Computed values

Calculations on Sn_Cu in Cu2S3Si (Cmc21, orthorhombic) (1 of 12 replaced) with HSE06 yield a calculated largest spacing between adjacent energy levels near the Fermi level of 0.854 eV, a calculated energy of the lowest unoccupied state relative to the highest occupied state of 0.854 eV, a net spin magnetisation per cell of 1 μ_B and a largest atomic spin magnetic moment of 0.209 μ_B. Experiment gives undoped Cu2S3Si (phase not stated) a band gap of 2.56 eV. With rVV10, we obtain for Va_O^{0} in CoCNO2H5Cl2 (C2/c, monoclinic) (supercell of 48 atoms) (remark: doubtful: the cell isn't fully relaxed) a calculated largest spacing between adjacent energy levels near the Fermi level of 0.892 eV and a calculated energy of the lowest unoccupied state relative to the highest occupied state of 0.255 eV. Calculations on Va_Al^{0} (site 2 of 2) in Al2AsSb (Pmc21, orthorhombic) (supercell of 64 atoms) with r²SCAN yield a calculated largest spacing between adjacent energy levels near the Fermi level of 0.804 eV and a calculated energy of the lowest unoccupied state relative to the highest occupied state of 0.000 eV. Calculations on HgS4Te2Zn5 (R3, rhombohedral) with DD-r2SCANH yield a calculated largest spacing between adjacent energy levels near the Fermi level of 1.845 eV and a calculated energy of the lowest unoccupied state relative to the highest occupied state of 1.845 eV.